Calculated properties

compound  symmetry  functional  remark  result
rhombohedral dibismuth tritelluride  R-3m  HSE06 + SOC  -  intrinsic carrier concentration n_i at T = 300 K 1.3e+18 cm⁻³; intrinsic carrier concentration n_i at T = 600 K 1.1e+19 cm⁻³; intrinsic carrier concentration n_i at T = 900 K 3.1e+19 cm⁻³
SnAlAgTe4  I-4  HSE06 + SOC  -  intrinsic carrier concentration n_i at T = 600 K 1.8e+15 cm⁻³; intrinsic carrier concentration n_i at T = 900 K 9.8e+16 cm⁻³
Bi2Mg6PN  Fm-3m  r2SCAN + SOC  The undoped crystal's own electrons and holes change the coefficient by 10 μV/K or more up to 10¹⁸ per cm³ at 600 K and up to 10¹⁹ at 900 K, and the second set's often at heavier doping and lower temperature too. Those values hang on the gap, and on giving electrons and holes the same relaxation time. r2SCAN usually makes a gap too narrow. HSE06 gives these bands a gap of 0.61 eV  intrinsic carrier concentration n_i at T = 300 K 6.3e+13 cm⁻³; intrinsic carrier concentration n_i at T = 600 K 7.3e+16 cm⁻³; intrinsic carrier concentration n_i at T = 900 K 1.1e+18 cm⁻³
SmKTe2  R-3m  r2SCAN + SOC  -  intrinsic carrier concentration n_i at T = 600 K 3.7e+14 cm⁻³; intrinsic carrier concentration n_i at T = 900 K 4.2e+16 cm⁻³
HgZn3O4  Pmn21  HSE06 + SOC  -  intrinsic carrier concentration n_i at T = 900 K 3.1e+16 cm⁻³
SbTeSe  C2/m  HSE06 + SOC  -  intrinsic carrier concentration n_i at T = 300 K 1.2e+17 cm⁻³; intrinsic carrier concentration n_i at T = 600 K 3.7e+18 cm⁻³; intrinsic carrier concentration n_i at T = 900 K 1.9e+19 cm⁻³
BiLaS3  P21/m  r2SCAN + SOC  The undoped crystal's own electrons and holes change the coefficient by 10 μV/K or more up to 10¹⁸ per cm³ at 900 K, and the second set's often at heavier doping and lower temperature too. Those values hang on the gap, and on giving electrons and holes the same relaxation time. r2SCAN usually makes a gap too narrow. HSE06 gives these bands a gap of 1.32 eV  intrinsic carrier concentration n_i at T = 600 K 5.7e+15 cm⁻³; intrinsic carrier concentration n_i at T = 900 K 3e+17 cm⁻³
ordered BaTe0.5Se0.5  Pmmn  r2SCAN + SOC  -  intrinsic carrier concentration n_i at T = 900 K 1.3e+15 cm⁻³
half-Heusler BiPdHo  -  HSE06  -  intrinsic carrier concentration n_i at T = 300 K 1e+17 cm⁻³; intrinsic carrier concentration n_i at T = 600 K 4e+18 cm⁻³; intrinsic carrier concentration n_i at T = 900 K 1.8e+19 cm⁻³
GaCa2GeN  P21/m  HSE06 + SOC  -  intrinsic carrier concentration n_i at T = 300 K 6.4e+15 cm⁻³; intrinsic carrier concentration n_i at T = 600 K 1.1e+18 cm⁻³; intrinsic carrier concentration n_i at T = 900 K 7.9e+18 cm⁻³
ordered W0.25Mo0.75Se2  P-6m2  r2SCAN + SOC  The undoped crystal's own electrons and holes change the coefficient by 10 μV/K or more up to 10¹⁸ per cm³ at 900 K, and the second set's often at heavier doping and lower temperature too. Those values hang on the gap, and on giving electrons and holes the same relaxation time. r2SCAN usually makes a gap too narrow  intrinsic carrier concentration n_i at T = 600 K 1.2e+16 cm⁻³; intrinsic carrier concentration n_i at T = 900 K 5.4e+17 cm⁻³
TiAsTe  Immm  HSE06 + SOC  -  intrinsic carrier concentration n_i at T = 300 K 1.6e+20 cm⁻³; intrinsic carrier concentration n_i at T = 600 K 2e+20 cm⁻³; intrinsic carrier concentration n_i at T = 900 K 2.7e+20 cm⁻³
Zn2Ag2Ba3P4  P-3m1  r2SCAN + SOC  The undoped crystal's own electrons and holes change the coefficient by 10 μV/K or more up to 10²⁰ per cm³ at 300 K, up to 10²⁰ at 600 K and up to 10²⁰ at 900 K, and the second set's often at heavier doping and lower temperature too. Those values hang on the overlap, and on giving electrons and holes the same relaxation time. r2SCAN can close a real gap  intrinsic carrier concentration n_i at T = 300 K 3.4e+19 cm⁻³; intrinsic carrier concentration n_i at T = 600 K 5.7e+19 cm⁻³; intrinsic carrier concentration n_i at T = 900 K 9e+19 cm⁻³
Ag6SiO8S  I41/amd  r2SCAN + SOC  The undoped crystal's own electrons and holes change the coefficient by 10 μV/K or more up to 10¹⁹ per cm³ at 300 K, up to 10²⁰ at 600 K and up to 10²⁰ at 900 K, and the second set's often at heavier doping and lower temperature too. Those values, of which some even have their sign reversed, hang on the gap, and on giving electrons and holes the same relaxation time. r2SCAN usually makes a gap too narrow. HSE06 gives these bands a gap of 0.90 eV  intrinsic carrier concentration n_i at T = 300 K 3.9e+18 cm⁻³; intrinsic carrier concentration n_i at T = 600 K 2.6e+19 cm⁻³; intrinsic carrier concentration n_i at T = 900 K 6.7e+19 cm⁻³
LaAs2P  Pm  HSE06 + SOC  -  intrinsic carrier concentration n_i at T = 300 K 2.8e+18 cm⁻³; intrinsic carrier concentration n_i at T = 600 K 1.3e+19 cm⁻³; intrinsic carrier concentration n_i at T = 900 K 3.6e+19 cm⁻³
Hf3N4  C2/m  r2SCAN + SOC  The undoped crystal's own electrons and holes change the coefficient by 10 μV/K or more up to 10¹⁸ per cm³ at 900 K, and the second set's often at heavier doping and lower temperature too. Those values hang on the gap, and on giving electrons and holes the same relaxation time. r2SCAN usually makes a gap too narrow. HSE06 gives these bands a gap of 1.88 eV  intrinsic carrier concentration n_i at T = 900 K 6.3e+16 cm⁻³